DFT results

Formula & Symmetry & System & Functional & Remark & Result & observed \\
\hline
Zr4MnFe3 & P4/mmm & - & DFT-r2SCAN & - & ρ 7.12 g/cm^3 & - \\
SiP₂ON₄ & P2₁ & non-spin-polarized & r²SCAN+rVV10 & - & ρ 3.16 g/cm^3; cohesive energy (E_coh) 5.09 eV per atom & - \\
VMo₂Cr & R3̄m & - & DFT-r2SCAN & - & ρ 8.54 g/cm^3; E_compound − E_competing phases 103 meV/atom; cohesive energy (E_coh) 4.85 eV per atom; density of states at the Fermi level 0.37 per eV per atom & - \\
Rb₂Sr₃I₈ & R3̄m & - & DFT-r2SCAN & - & ρ 3.50 g/cm^3; E_compound − E_competing phases 10 meV/atom; cohesive energy (E_coh) 3.19 eV per atom & - \\
Cs₂Cd₃S₆ & C2/c & - & r²SCAN+rVV10 & - & ρ 4.26 g/cm^3; E_compound − E_competing phases 98 meV/atom; cohesive energy (E_coh) 2.98 eV per atom & - \\
ordered InTe₀.₅Se₂.₅ & P1 & - & r²SCAN+rVV10 & - & ρ 5.49 g/cm^3; E_compound − E_competing phases 24 meV/atom; cohesive energy (E_coh) 3.07 eV per atom & - \\
BaSn₂Sb₂ & R3̄m & - & DFT-r2SCAN & - & ρ 5.89 g/cm^3; E_compound − E_competing phases 12 meV/atom; density of states at the Fermi level 0.01 per eV per atom & - \\
amorphous Si-Mg-O-N (cation ratio Si:Mg = 85:15, N/(N+O) = 0.79) & - & - & r²SCAN+rVV10 & a learned potential made the glass & mass density 2.927 g/cm^3; Young modulus 207.932 GPa; average cation coordination number 4.124; average bond length 1.793 Å; energy of formation ΔE_f -1.458 eV per atom & - \\
NiPt4Te4 & P2/m & - & DFT-r2SCAN & - & ρ 11.88 g/cm^3; E_compound − E_competing phases 55 meV/atom; cohesive energy (E_coh) 4.35 eV per atom; density of states at the Fermi level 0.51 per eV per atom & - \\
β-NaFeO2-type MgSnN₂ & - & - & DFT-r2SCAN & - & ρ 5.10 g/cm^3; E_compound − E_competing phases -111 meV/atom; cohesive energy (E_coh) 4.14 eV per atom & - \\
TiF2 & P-31m & - & r²SCAN+U & - & ρ 3.63 g/cm^3 & TiF2 (phase not stated): density = 3.79 g/cm³ (powder, 298 K) \\
Eu₃InO & Pm3̄m & - & DFT-r2SCAN & - & ρ 7.61 g/cm^3; E_compound − E_competing phases -35 meV/atom; cohesive energy (E_coh) 3.88 eV per atom; density of states at the Fermi level 1.55 per eV per atom & - \\
YScO3 & Pnma & - & DFT-r2SCAN & - & ρ 4.93 g/cm^3; E_compound − E_competing phases 15 meV/atom; cohesive energy (E_coh) 7.19 eV per atom & density = 4.931 g/cm³ (perovskite, from unit-cell volume) \\
amorphous Zr–Ni–Mo (56 at.% Zr, 36 at.% Ni and 8 at.% Mo) & - & - & DFT-r2SCAN & a learned potential made the glass & mass density 7.442 g/cm^3; average coordination number 12.27; average bond length 2.948 Å; energy of formation ΔE_f -0.183 eV per atom & - \\
MnSO₄·H₂O & C2/c & - & r²SCAN+U & - & ρ 2.91 g/cm^3; E_compound − E_competing phases -17 meV/atom & density = 2.95 g/cm³ (szmikite) \\
amorphous Ga–Sb–Te–Se (15 at.% Ga, 19 at.% Sb, 29 at.% Te and 37 at.% Se) & - & - & a learned potential & - & mass density 5.310 g/cm^3; number of atoms per unit volume 32.028 atoms/nm³ & - \\
Mn₆Sn & C2/m & - & DFT-r2SCAN & - & ρ 6.72 g/cm^3; E_compound − E_competing phases 17 meV/atom; cohesive energy (E_coh) 3.25 eV per atom; density of states at the Fermi level 0.57 per eV per atom & - \\
SrHf₃N₄ & R3̄m & - & DFT-r2SCAN & - & ρ 10.99 g/cm^3; E_compound − E_competing phases 15 meV/atom; cohesive energy (E_coh) 6.76 eV per atom; density of states at the Fermi level 0.20 per eV per atom & - \\
Tl₄Sr₈GaNb₁₀ReO₄₀ & P4/m & - & DFT-r2SCAN & - & ρ 5.98 g/cm^3; E_compound − E_competing phases 27 meV/atom; cohesive energy (E_coh) 6.09 eV per atom & - \\
Mn₂Fe₇ & P3̄m1 & - & DFT-r2SCAN & - & ρ 7.39 g/cm^3 & - \\
chalcopyrite ZnSnP₂ & I4̄2d & - & DFT-r2SCAN & - & ρ 4.52 g/cm^3; E_compound − E_competing phases -26 meV/atom; cohesive energy (E_coh) 3.15 eV per atom & density = 4.53 g/cm³ (chalcopyrite, from lattice constants) \\
PdRuO₄ & Cmmm & - & DFT-r2SCAN & - & ρ 7.06 g/cm^3 & - \\
BaAg₂Sn₂ & I4/mmm & - & DFT-r2SCAN & - & ρ 7.25 g/cm^3 & density = 7.47 g/cm³ (ThCr2Si2 type, X-ray density, X-ray diffraction) \\
amorphous Sb55Ge10Te26Se9 & - & - & r²SCAN+rVV10 & a learned potential made the glass & mass density 5.85 g/cm^3 & - \\